Computed values

When Ag3Co3Se5S in Cm is calculated with HSE06, the cell volume (Z = 2) is 471.2 Å³ and the volume per atom is 19.63 Å³.
When β-Si3N4 in P63/m is calculated with PET-OMat-S (machine-learned potential), the cell volume is 148.6 Å³, the number of formula units Z is 2 and the volume per atom is 10.62 Å³.
When NiMn in R-3m is calculated with PET-OMat-S (machine-learned potential), the cell volume (hexagonal axes) is 128.8 Å³, the number of formula units Z is 6 and the volume per atom is 10.73 Å³.
We ran MACE-MPA-0 (machine-learned potential) on Cs2AgSbI6 in P4/mmm and found that its cell volume is 458.2 Å³ and its number of atoms in the cell is 10.
When radium nickel chloride (RaNiCl6) in R-3m is calculated with PBEsol, the cell volume (hexagonal axes) is 574.1 Å³ and the number of atoms in the cell is 24.
We ran PBEsol on rubidium silver iodide (Rb3Ag2I5) in Immm and found that its cell volume (20 atoms) is 756.1 Å³ and its volume per atom is 37.80 Å³.
We ran r2SCAN on TaMn2 in Fd-3m and found that its cell volume (24 atoms) is 330.7 Å³.
When Mg5S4Te in I-4m2 is calculated with PBEsol+D3, the cell volume is 486.3 Å³ and the number of atoms in the cell is 20.
We ran HSE06 on NdHfSbO6 in P312 and found that its cell volume (9 atoms) is 126.1 Å³.
When intermetallic MnFe3 in Fm-3m is calculated with MACE-MPA-0 (machine-learned potential), the cell volume (Z = 4) is 180.3 Å³ and the volume per atom is 11.27 Å³.
When magnesium zinc oxide (MgZnO2) in R-3m is calculated with MACE-MPA-0 (machine-learned potential), the cell volume (hexagonal axes) is 118.8 Å³ and the number of formula units Z is 3.
We ran MACE-MPA-0 (machine-learned potential) on intermetallic FeIr2Rh in Pmm2 (remark: not the ground state) and found that its cell volume is 55.48 Å³, its number of formula units Z is 1 and its volume per atom is 13.87 Å³.
We ran r2SCAN on CuCdAlS3 in Cm and found that its cell volume is 245.7 Å³ and its number of atoms in the cell is 12.
We ran PET-OMAD-S (machine-learned potential) on In4PAs2Sb in P-42m and found that its cell volume (8 atoms) is 232.1 Å³.
We ran r2SCAN on intermetallic Mg5Ga6 in Cmmm and found that its cell volume (Z = 2) is 432.7 Å³.
We ran PBE on yttrium copper germanide (YCuGe) in P63mc and found that its cell volume (6 atoms) is 115.3 Å³.
When YbIn3 in Pm-3m is calculated with rVV10, the cell volume (4 atoms) is 102.6 Å³.
When tin oxide (SnO2) in C2/m is calculated with OFR2, the cell volume (18 atoms) is 253.9 Å³.
When sodium cadmium tin bromide (Na2CdSnBr6) in R3 is calculated with vdW-DF3-opt1, the cell volume (hexagonal axes) is 895.2 Å³ and the number of atoms in the cell is 30.
We ran MACE-MPA-0 (machine-learned potential) on anti-Ruddlesden-Popper Sr4Sb2O in I4/mmm and found that its cell volume is 433.5 Å³ and its number of formula units Z is 2.
We ran MACE-MPA-0 (machine-learned potential) on In2Ga4ScAlS12 in P1 (remark: doubtful: it relaxed to a cell whose proportions differ from the given one's by over 8%) and found that its cell volume is 438.3 Å³ and its number of formula units Z is 1.
When MgTl2SiSe4 in I-42m is calculated with LDA, the cell volume (Z = 2) is 391.0 Å³.
We ran HSE06 on gallium aluminum arsenide (Ga7AlAs8) in F-43m and found that its cell volume is 1467 Å³ and its number of atoms in the cell is 64.
We ran r2SCAN on Ca2PdCu in P21/m and found that its cell volume (Z = 2) is 187.9 Å³.
We ran HSE06 on Ag2Al2TeSe3 in Fmm2 and found that its cell volume (32 atoms) is 835.0 Å³ and its volume per atom is 26.09 Å³.
When Hf2GeTiO8 in Cmmm is calculated with r2SCAN, the cell volume (Z = 2) is 267.7 Å³.
We ran PBEsol on potassium arsenide (K3As) in Fm-3m and found that its cell volume (Z = 4) is 515.3 Å³ and its volume per atom is 32.20 Å³.
We ran MACE-MPA-0 (machine-learned potential) on rubidium lithium oxide (RbLi5O6) in Imm2 and found that its cell volume (Z = 2) is 295.6 Å³.
We ran PET-MAD-S 1.6 (machine-learned potential) on CsK3Se6 in Cm and found that its cell volume is 662.5 Å³ and its number of atoms in the cell is 20.
We ran PW91 on wurtzite ZnSe in P63mc and found that its cell volume is 94.44 Å³, its number of formula units Z is 2 and its volume per atom is 23.61 Å³.
We ran PBEsol on CrP in P63/mmc and found that its cell volume (4 atoms) is 60.43 Å³ and its volume per atom is 15.11 Å³.
When LuNi4Al in F-43m is calculated with r2SCAN, the cell volume (24 atoms) is 313.6 Å³ and the volume per atom is 13.07 Å³.